Computed values

With HSE06, we obtain for InGa3AsSb3 in P3m1 a volume of the unit cell of 231.3 Å³ and a number of formula units Z of 1.